Computed values

* NOTi2 (space group P4/mmm, tetragonal): r2SCAN unit cell volume 38.28 Å³, number of formula units Z 1
* HfTe2 (space group Fd-3m): r2SCAN unit cell volume (48 atoms) 1537 Å³, volume per atom 32.03 Å³
* wurtzite SiGe (space group P63mc): PBE unit cell volume 88.27 Å³, number of formula units Z 2
* F6RbScZn (space group F-43m, cubic): r2SCAN cell volume (36 atoms) 539.6 Å³, volume per atom 14.99 Å³
* CaNi8Co3(PO4)8 (space group P1): r²SCAN+U unit cell volume 578.8 Å³, number of formula units Z 1
* AlCV2 MAX phase: PBEsol cell volume 93.44 Å³, number of formula units Z 2
* BCo2 (space group I4/mcm, tetragonal): CHGNet 0.3.0 (machine-learned potential) volume of the unit cell (12 atoms) 104.6 Å³
* GeNiSiZr (space group Pmn21, orthorhombic): PET-OMat-S (machine-learned potential) unit cell volume 124.6 Å³, number of atoms in the cell 8
* Mg3Hg2STe4 (space group R3m): PBEsol conventional cell volume (hexagonal axes) 949.1 Å³, number of atoms in the cell 30
* Na4VO4 (space group P-1): r2SCAN volume of the conventional unit cell 244.1 Å³, number of formula units Z 2
* Ba4InP4Tl3 (space group Cm, monoclinic): PET-OMat-S (machine-learned potential) unit-cell volume 794.4 Å³, number of atoms in the cell 24, volume per atom 33.10 Å³
* BaMnSe4Sn2 (space group Cmcm, orthorhombic): r²SCAN+rVV10 conventional cell volume 905.6 Å³, number of atoms in the cell 32
* SrAu2AgGe (space group Imm2): r²SCAN+SOC unit cell volume 220.2 Å³, number of formula units Z 2
* VAl5 (space group R-3c): PET-OMat-S (machine-learned potential) unit cell volume (hexagonal axes) 553.6 Å³, number of formula units Z 6
* CNNbTa (space group Pm, monoclinic): r2SCAN volume of the conventional unit cell 108.9 Å³, number of atoms in the cell 8
* Cr3Mo (space group Fm-3m, cubic): PET-OMAD-S (machine-learned potential) unit cell volume (Z = 4) 195.8 Å³
* Cs2NiBr5 (space group P4/mmm): LDA+U conventional cell volume (8 atoms) 253.9 Å³
* AlH3 (space group R-3c, rhombohedral): r2SCAN unit cell volume (hexagonal axes) 200.2 Å³, number of atoms in the cell 24, volume per atom 8.340 Å³
* rutile O2Sn (space group P42/mnm, tetragonal): LDA volume of the conventional unit cell (Z = 2) 70.45 Å³
* Ag3F6Sr (space group Cmmm, orthorhombic): r2SCAN volume of the unit cell 337.0 Å³, number of formula units Z 2, volume per atom 16.85 Å³
* Bi4GeTe7 (space group P-3m1, trigonal): optB86b-vdW volume of the unit cell (Z = 1) 399.1 Å³
* AuKO2 (space group Cmcm, orthorhombic): PBE volume of the conventional unit cell (16 atoms) 329.5 Å³
* AlN (space group Fm-3m): LDA volume of the unit cell 64.17 Å³, number of atoms in the cell 8
* CdHg2Te8Zn5 (space group Pm, monoclinic): LDA cell volume V 469.4 Å³, number of atoms in the cell 16, volume per atom 29.34 Å³
* IrMoNb2 (space group Fm-3m, cubic): PET-OMat-S (machine-learned potential) volume of the conventional unit cell (Z = 4) 265.9 Å³
* Cu3Ge (space group P63/mmc): SevenNet-0 (machine-learned potential) cell volume 102.3 Å³, number of atoms in the cell 8
* I2Pb3S2 (space group C2/m, monoclinic): PBEsol unit cell volume (14 atoms) 473.1 Å³
* Ba2HfTe4 (space group I4/mmm, tetragonal): PBEsol unit cell volume (14 atoms) 517.4 Å³
* Se3W (space group Pm-3m, cubic): r2SCAN conventional cell volume (Z = 1) 118.3 Å³
* Al2O6PbZr (space group P-3m1, trigonal): TM cell volume 122.1 Å³, number of formula units Z 1
* 3R-Se2Ta: PBE+D3(BJ) cell volume (hexagonal axes, 9 atoms) 190.9 Å³
* α-CsCl (space group Pm-3m): LDA unit cell volume (2 atoms) 62.23 Å³